tetragonal Ba₆Zr₄O₁₃ (P4/mmm, tetragonal)
functional: r²SCAN
magnetic moment per formula unit: 0.00 μB

monoclinic CoRh₂ (Cm, monoclinic)
functional: r²SCAN
total magnetic moment: 3.30 μB/formula unit

orthorhombic CaV₄O₆ (Cmcm, orthorhombic)
functional: HSE
total spin moment: 0.00 μB per formula unit

rhombohedral CoPd₃Cl₈ (R3̄m, rhombohedral)
functional: r2SCAN+U
total spin moment per formula unit: 0.00 μB